DFT results

| Crystal | Space group | Method | Result |
|---|---|---|---|
| AlCrS3 | Pnma, No. 62 | r2SCAN meta-GGA | per-atom electron population of the occupied Al(3p) states 1.6; per-atom electron population of the occupied Cr(3d) states 4.7; VBM-referenced center of mass of the occupied Cr 3d partial DOS -1.78 eV; per-atom electron population of the occupied S(3p) states 4.7; VBM-referenced center of mass of the occupied S 3p partial DOS -2.51 eV |
| O12P3RbZr2 | R-3c, No. 167 | r2SCAN meta-GGA | per-atom electron population of the occupied O(2p) states 5.0; VBM-referenced center of mass of the occupied O 2p partial DOS -2.63 eV |
| Ti6PdZn | Pm-3 | r2SCAN meta-GGA | per-atom electron population of the occupied Ti(3d) states 3.0; DOS-weighted average of E − E_F over occupied Ti 3d states -1.23 eV; per-atom electron population of the occupied Pd(4d) states 9.1; DOS-weighted average of E − E_F over occupied Pd 4d states -3.91 eV; per-atom electron population of the occupied Zn(3d) states 9.9; DOS-weighted average of E − E_F over occupied Zn 3d states -7.16 eV |
| BaBe2Ge2O7 | Pmn21 | r2SCAN meta-GGA | per-atom electron population of the occupied O(2p) states 5.1; VBM-referenced center of mass of the occupied O 2p partial DOS -2.07 eV |
| Ca2Cl6GaNa | R3, No. 146 | r2SCAN+rVV10 | per-atom electron population of the occupied Ga(4s) states 2.0; VBM-referenced center of mass of the occupied Ga 4s partial DOS -2.40 eV; per-atom electron population of the occupied Ga(4p) states 0.8; per-atom electron population of the occupied Cl(3p) states 5.7; VBM-referenced center of mass of the occupied Cl 3p partial DOS -2.34 eV |
| Sc2ZrSb3 | I4/mmm | r2SCAN+rVV10 | per-atom electron population of the occupied Sb(5p) states 3.9; DOS-weighted average of E − E_F over occupied Sb 5p states -3.11 eV |
| La2Rh2In3 | C2/m | r2SCAN meta-GGA | per-atom electron population of the occupied In(5s) states 1.1; DOS-weighted average of E − E_F over occupied In 5s states -5.98 eV; per-atom electron population of the occupied In(5p) states 2.0; DOS-weighted average of E − E_F over occupied In 5p states -2.63 eV |
| LaO12W4 | Im-3m, No. 229 | r2SCAN+U | per-atom electron population of the occupied O(2p) states 4.8; DOS-weighted average of E − E_F over occupied O 2p states -5.54 eV |